Simulation summary

## La2Ir2Au (Immm)
DFT-r2SCAN results
E_above_hull: 88 meV atom⁻¹
cohesive energy E<sub>c</sub>: 5.86 eV/atom
density of states at the Fermi energy: 0.60 per eV per atom
band value of the electronic specific heat coefficient: 7.05 mJ/(mol K²)
volumetric mass density: 12.61 g cm⁻³
formation energy with SOC: -0.748 eV/atom

## rhombohedral AgSn<sub>2</sub>Sb (R-3m)
r²SCAN+rVV10 results
E_above_hull: 116 meV atom⁻¹
cohesive energy E<sub>c</sub>: 3.12 eV/atom
density of states at the Fermi energy: 0.39 per eV per atom
band value of the electronic specific heat coefficient: 3.64 mJ/(mol K²)
volumetric mass density: 7.54 g cm⁻³
formation energy with SOC: 0.111 eV/atom

## K2AcIrO6 (C2/m)
DFT-r2SCAN results
E_above_hull: 54 meV atom⁻¹
cohesive energy E<sub>c</sub>: 4.74 eV/atom
density of states at the Fermi energy: 0.56 per eV per atom
band value of the electronic specific heat coefficient: 13.3 mJ/(mol K²)
volumetric mass density: 6.10 g cm⁻³
formation energy with SOC: -1.811 eV/atom

## Au8Zn2Sn (C2/m)
DFT-r2SCAN results
E_above_hull: 57 meV atom⁻¹
cohesive energy E<sub>c</sub>: 3.13 eV/atom
density of states at the Fermi energy: 0.31 per eV per atom
band value of the electronic specific heat coefficient: 7.9 mJ/(mol K²)
volumetric mass density: 15.2 g cm⁻³
formation energy with SOC: -0.077 eV/atom

## Hf6Fe5Co (Immm)
DFT-r2SCAN results
E_above_hull: 48 meV atom⁻¹
cohesive energy E<sub>c</sub>: 5.70 eV/atom
density of states at the Fermi energy: 0.33 per eV per atom
band value of the electronic specific heat coefficient: 9.4 mJ/(mol K²)
volumetric mass density: 12.59 g cm⁻³
formation energy with SOC: -0.192 eV/atom

## Ti2NbPd (P4/mmm)
DFT-r2SCAN results
E_above_hull: 59 meV atom⁻¹
cohesive energy E<sub>c</sub>: 5.26 eV/atom
density of states at the Fermi energy: 0.97 per eV per atom
band value of the electronic specific heat coefficient: 9.12 mJ/(mol K²)
volumetric mass density: 7.57 g cm⁻³

## orthorhombic TiFeB<sub>3</sub> (Cmcm)
DFT-r2SCAN results
E_above_hull: 44 meV atom⁻¹
cohesive energy E<sub>c</sub>: 6.32 eV/atom
density of states at the Fermi energy: 0.27 per eV per atom
band value of the electronic specific heat coefficient: 3.10 mJ/(mol K²)
volumetric mass density: 5.40 g cm⁻³

## orthorhombic Tb<sub>2</sub>Mg<sub>3</sub>Ni<sub>2</sub> (Cmmm)
DFT-r2SCAN results
E_above_hull: 0.0 meV atom⁻¹
density of states at the Fermi energy: 0.63 per eV per atom
band value of the electronic specific heat coefficient: 10.36 mJ/(mol K²)
volumetric mass density: 5.62 g cm⁻³

## trigonal LaMgIr<sub>2</sub>Ga<sub>2</sub> (P-3m1)
DFT-r2SCAN results
E_above_hull: 2 meV atom⁻¹
cohesive energy E<sub>c</sub>: 4.98 eV/atom
density of states at the Fermi energy: 0.32 per eV per atom
band value of the electronic specific heat coefficient: 4.56 mJ/(mol K²)
volumetric mass density: 9.98 g cm⁻³
formation energy with SOC: -0.707 eV/atom

## monoclinic La<sub>8</sub>As<sub>4</sub>Se<sub>3</sub> (C2/m)
r²SCAN+rVV10 results
E_above_hull: 44 meV atom⁻¹
cohesive energy E<sub>c</sub>: 5.51 eV/atom
density of states at the Fermi energy: 0.50 per eV per atom
band value of the electronic specific heat coefficient: 17.7 mJ/(mol K²)
volumetric mass density: 6.00 g cm⁻³

## orthorhombic La<sub>2</sub>Cu<sub>3</sub> (Cmce)
DFT-r2SCAN results
E_above_hull: 52 meV atom⁻¹
cohesive energy E<sub>c</sub>: 4.04 eV/atom
density of states at the Fermi energy: 0.70 per eV per atom
band value of the electronic specific heat coefficient: 8.25 mJ/(mol K²)
volumetric mass density: 7.44 g cm⁻³

## orthorhombic Ti<sub>3</sub>Cu<sub>4</sub>Sn<sub>4</sub> (Immm)
DFT-r2SCAN results
E_above_hull: 135 meV atom⁻¹
cohesive energy E<sub>c</sub>: 3.95 eV/atom
density of states at the Fermi energy: 0.37 per eV per atom
band value of the electronic specific heat coefficient: 9.7 mJ/(mol K²)
volumetric mass density: 7.50 g cm⁻³
formation energy with SOC: -0.070 eV/atom